[PBEsol] NaCuO2 (Pnma), temperature: 300: κ_L in the highest-conductivity direction (BTE, PBEsol, 300 K) = 25.35 W/m·K, PBEsol Boltzmann-transport lattice thermal conductivity κ_l along the lowest-κ direction at 300 K = 2.81 W/m·K, κ_L,max/κ_L,min at 300 K from the PBEsol phonon BTE = 9.04, orientation-averaged κ_ph at 300 K with all elements monoisotopic, from PBEsol Boltzmann transport = 10.57 W/m·K, mean relative phonon linewidth at 300 K (BTE, PBEsol) = 2.5 %, interband tunnelling share of κ_lat at 300 K (Boltzmann equation, PBEsol functional) = 3 %
[PBEsol] BaY2F8 (BYF) (No. 12), temperature: 300: κ_L in the highest-conductivity direction (BTE, PBEsol, 300 K) = 2.80 W/m·K, lowest directional lattice thermal conductivity at 300 K (PBEsol) = 2.06 W/m·K, PBEsol ratio of κ_ph along the most conductive direction to κ_ph along the least conductive at 300 K = 1.4, orientation-averaged κ_ph at 300 K with all elements monoisotopic, from PBEsol Boltzmann transport = 2.34 W/m·K, mean relative phonon linewidth at 300 K (BTE, PBEsol) = 4.1 %, PBEsol BTE phonon MFP at 50% thermal conductivity accumulation at 300 K = 5.7 nm
[PBEsol] BeZrO3 (R-3c), temperature: 300: κ_L in the highest-conductivity direction (BTE, PBEsol, 300 K) = 11.93 W/m·K, lowest directional lattice thermal conductivity at 300 K (PBEsol) = 11.10 W/m·K, κ_L,max/κ_L,min at 300 K from the PBEsol phonon BTE = 1.08, orientation-averaged κ_ph at 300 K with all elements monoisotopic, from PBEsol Boltzmann transport = 11.78 W/m·K, mean relative phonon linewidth at 300 K (BTE, PBEsol) = 1.7 %, PBEsol BTE phonon MFP at 50% thermal conductivity accumulation at 300 K = 37.1 nm